Computed values

With r2SCAN+SOC, we obtain for the Mg$_{3}$Ba(110) surface (Fm-3m, cubic) (film thickness 22.0 Å) a mean density of states in a window of roughly ±0.2 eV centred on E$_{F}$ of 0.673 states/eV per atom.